r²SCAN+rVV10 run on ZnGaPO (P21) finished: density = 4.72 g/cc, signed distance to the hull of all other phases (positive above) = 65 meV/atom, cohesive energy (E_coh) = 3.83 eV atom⁻¹, density of states at the Fermi level = 0.03 per eV per atom
r²SCAN run on Sc4SiTe3 (I4/mmm, tetragonal) finished: mean atomic volume = 24.4 Å³/atom